{"compound": "Y2Co3Si5", "space_group": "Ibam", "method": "r2SCAN", "EFG V_zz (Y) [×10²¹ V/m²]": 1.77, "asymmetry parameter of the electric field gradient at Y": 0.08}
{"compound": "Cs2AuNbS4", "space_group": "Fddd", "method": "r²SCAN+rVV10", "EFG V_zz (Cs) [×10²¹ V/m²]": 6.00, "asymmetry parameter of the electric field gradient at Cs": 0.99, "abs(C_Q) for Cs [MHz]": 0.497, "highest NQR transition frequency for Cs [MHz]": 0.095, "EFG V_zz (Nb) [×10²¹ V/m²]": -2.67, "asymmetry parameter of the electric field gradient at Nb": 0.89}
{"compound": "MgCu4Sb", "space_group": "F-43m", "method": "r2SCAN", "EFG V_zz (Mg) [×10²¹ V/m²]": 0.00, "EFG V_zz (Cu) [×10²¹ V/m²]": -7.33, "asymmetry parameter of the electric field gradient at Cu": 0.00, "abs(C_Q) for Cu [MHz]": 39.0, "highest NQR transition frequency for Cu [MHz]": 19.5, "EFG V_zz (Sb) [×10²¹ V/m²]": 0.00}
{"compound": "Rb2(HF)(BF4)F", "space_group": "Cm", "method": "r2SCAN", "EFG V_zz (Rb) [×10²¹ V/m²]": 3.54, "asymmetry parameter of the electric field gradient at Rb": 0.60, "abs(C_Q) for Rb [MHz]": 11.4, "highest NQR transition frequency for Rb [MHz]": 6.05, "EFG V_zz (B) [×10²¹ V/m²]": 0.22, "asymmetry parameter of the electric field gradient at B": 0.49}
{"compound": "Ag2NiNpO6", "space_group": "R-3", "method": "r²SCAN+U", "EFG V_zz (Ag) [×10²¹ V/m²]": 4.85, "asymmetry parameter of the electric field gradient at Ag": 0.00, "EFG V_zz (Ni) [×10²¹ V/m²]": 0.12, "asymmetry parameter of the electric field gradient at Ni": 0.00, "abs(C_Q) for Ni [MHz]": 0.456, "highest NQR transition frequency for Ni [MHz]": 0.228}
{"compound": "SrCa2Cu2", "space_group": "Cmc21", "method": "r²SCAN+rVV10", "EFG V_zz (Sr) [×10²¹ V/m²]": -3.21, "asymmetry parameter of the electric field gradient at Sr": 0.62, "abs(C_Q) for Sr [MHz]": 23.7, "highest NQR transition frequency for Sr [MHz]": 3.82}
{"compound": "LaAs2 (lanthanum diarsenide)", "space_group": "Cmce", "method": "r²SCAN+rVV10", "EFG V_zz (La) [×10²¹ V/m²]": 2.67, "asymmetry parameter of the electric field gradient at La": 0.05, "abs(C_Q) for La [MHz]": 13.3, "highest NQR transition frequency for La [MHz]": 2.85}
{"compound": "Sr2Zn", "space_group": "I4/mmm", "method": "r2SCAN", "EFG V_zz (Sr) [×10²¹ V/m²]": 0.32, "asymmetry parameter of the electric field gradient at Sr": 0.00, "abs(C_Q) for Sr [MHz]": 2.36, "highest NQR transition frequency for Sr [MHz]": 0.393, "EFG V_zz (Zn) [×10²¹ V/m²]": 0.23, "asymmetry parameter of the electric field gradient at Zn": 0.00}
{"compound": "LiUN2", "space_group": "I41/amd", "method": "r2SCAN", "EFG V_zz (Li) [×10²¹ V/m²]": 0.24, "asymmetry parameter of the electric field gradient at Li": 0.00, "abs(C_Q) for Li [MHz]": 0.232, "highest NQR transition frequency for Li [MHz]": 0.116, "EFG V_zz (N) [×10²¹ V/m²]": -1.83, "asymmetry parameter of the electric field gradient at N": 0.64}
{"compound": "Rb3BiSe3", "space_group": "P213", "method": "r²SCAN+rVV10", "EFG V_zz (Bi) [×10²¹ V/m²]": -31.1, "asymmetry parameter of the electric field gradient at Bi": 0.00, "abs(C_Q) for Bi [MHz]": 317, "highest NQR transition frequency for Bi [MHz]": 52.8, "EFG V_zz (Se) [×10²¹ V/m²]": 32.4, "asymmetry parameter of the electric field gradient at Se": 0.14}
{"compound": "BaSr4Al5Sn", "space_group": "P-6m2", "method": "r2SCAN", "EFG V_zz (Ba) [×10²¹ V/m²]": -4.11, "asymmetry parameter of the electric field gradient at Ba": 0.00, "abs(C_Q) for Ba [MHz]": 23.5, "highest NQR transition frequency for Ba [MHz]": 11.7, "EFG V_zz (Sn) [×10²¹ V/m²]": 5.54, "asymmetry parameter of the electric field gradient at Sn": 0.00}
{"compound": "Ca2CrO3(PO4)", "space_group": "Cm", "method": "r²SCAN+U", "EFG V_zz (Ca) [×10²¹ V/m²]": 2.64, "asymmetry parameter of the electric field gradient at Ca": 0.86, "abs(C_Q) for Ca [MHz]": 2.61, "highest NQR transition frequency for Ca [MHz]": 0.515, "EFG V_zz (Cr) [×10²¹ V/m²]": 8.20, "asymmetry parameter of the electric field gradient at Cr": 0.53}